First-principles data

GFN1-xTB (tight binding) run on InB4N5 in I-4 (remark: without LO-TO splitting) finished: highest Γ-point phonon frequency = 898 cm-1
r2SCAN meta-GGA run on CuPt2S4 in P2/m finished: average frequency weighted by the Cu partial VDOS = 119 cm-1, average frequency weighted by the Pt partial VDOS = 145 cm-1, average frequency weighted by the S partial VDOS = 305 cm-1
HSE06 hybrid DFT run on La3MoO7 in Pmn21, 3d5/2 core orbital of molybdenum finished: core-level binding energy referenced to the VBM = 228.60 eV
r2SCANh run on Bi24Ga7BO48 in Cm finished: bandgap calculated with spin–orbit coupling (SOC) = 3.13 eV, density ρ = 8.47 g/cm3, ΔE vs. competing phases = 66 meV/atom
r2SCAN meta-GGA run on Mg3TiPt4 in Pmma finished: Fermi-level density of states = 0.36 per eV per atom
HSE06 hybrid DFT run on BiNiRhO6 in P42nm finished: electronic dielectric constant = 10.6, refractive index = 3.26, birefringence = 0.252, below-gap reflectance = 0.282, electronic polarisability = 18.8 Å³ per formula unit
r2SCAN+rVV10 shifted to the HSE06 gap run on Sr2SnS3 in Immm finished: calculated absorption onset energy minus bandgap = 0.13 eV, lowest photon energy with direct absorption coefficient α_dir ≥ 10 μm⁻¹ = 2.21 eV, absorption coefficient at 589 nm from direct transitions = 0.00 per μm, theoretical maximum power conversion efficiency of a 0.5 μm thick solar cell from direct absorption = 17.5 %
PBEsol+DMFT run on ReMoVSe5Te in Cm finished: max. long-lived d moment (PM state) = 0.000 μB, highest instantaneous on-site magnetic moment of the d electrons = 1.846 μB